r²SCAN+rVV10 predicts that Mn6GePo4 (I4/mmm) has a maximum local magnetic moment of 4.23 μ_B, a volume magnetization μ_0M of 0.00 T and a ferromagnetic stabilization energy relative to the lowest competing magnetic order of -330 meV per magnetic atom.
r²SCAN+rVV10 predicts that K₃Ac₃ZrS₈ (R3̄m) has a zz component of the Zr electric-field-gradient tensor in its principal axis system of 1.18 ×10²¹ V/m², a zirconium electric field gradient (EFG) asymmetry parameter of 0.00, a Zr NQCC (absolute value) of 5.03 MHz and a highest NQR transition frequency for Zr of 1.51 MHz.